DFT results

Within r2SCAN+U, RbSrCrO4 (rubidium strontium chromium oxide) in P2_1/m is found to have a volume of the conventional unit cell of 254.9 Å³, a number of atoms in the cell of 14 and a volume per atom of 18.21 Å³.
CsFeF6 (cesium iron fluoride) in R-3m was studied in HSE06 hybrid DFT, where its cell volume (hexagonal axes) equals 439.8 Å³, its number of atoms in the cell equals 24 and its volume per atom equals 18.33 Å³.
Within MACE-MPA-0 (machine-learned potential), AuAl in P21/m (remark: doubtful) is found to have a unit cell volume (8 atoms) of 140.1 Å³ and a volume per atom of 17.51 Å³.
intermetallic CuMgPdSn in F-43m was studied in DFT (PBEsol), where its volume of the conventional unit cell (Z = 4) equals 257.8 Å³ and its volume per atom equals 16.11 Å³.
BiAlO3 (bismuth aluminum oxide) in Pcca was studied in r2SCAN meta-GGA, where its volume of the conventional unit cell equals 267.0 Å³ and its number of atoms in the cell equals 20.
Within r2SCAN+rVV10, Bi4Eu8H2O in I4/mmm is found to have a cell volume V of 816.3 Å³ and a number of atoms in the cell of 30.
Within MACE-MPA-0 (machine-learned potential), Li5AgO2S in P4/mmm is found to have a volume of the unit cell of 125.4 Å³ and a number of formula units Z of 1.
Zn3Pd3NiLa2Ge3 in P3m1 was studied in PET-OMat-S (machine-learned potential), where its unit cell volume equals 220.6 Å³ and its number of atoms in the cell equals 12.
intermetallic MgNbPt2 in P4/mmm was studied in SCAN+rVV10, where its volume of the unit cell equals 60.93 Å³ and its number of formula units Z equals 1.
GaInAsSb in P222_1 was studied in DFT (PBEsol), where its volume of the unit cell equals 226.9 Å³ and its number of formula units Z equals 2.
intermetallic TaMo3 in P4/mmm was studied in optB86b-vdW, where its cell volume equals 64.23 Å³, its number of atoms in the cell equals 4 and its volume per atom equals 16.06 Å³.
Within r2SCAN meta-GGA, ZrTi6SnSi3 (zirconium titanium tin silicide) in R3m is found to have a cell volume V (hexagonal axes) of 553.2 Å³, a number of atoms in the cell of 33 and a volume per atom of 16.77 Å³.
Within MACE-MPA-0 (machine-learned potential), BiMg4SbP2O12 in Amm2 is found to have a cell volume V of 507.0 Å³, a number of formula units Z of 2 and a volume per atom of 12.67 Å³.
AlAg2BO4 in P2_1/c was studied in r2SCAN meta-GGA, where its cell volume equals 704.0 Å³ and its number of atoms in the cell equals 64.
Within LAK, intermetallic BaSrCd2 in Fm-3m is found to have a conventional cell volume of 616.7 Å³, a number of formula units Z of 4 and a volume per atom of 38.54 Å³.
Within GAM, NiPd2O4 (nickel palladium oxide) in Cmmm is found to have a cell volume (Z = 2) of 174.5 Å³.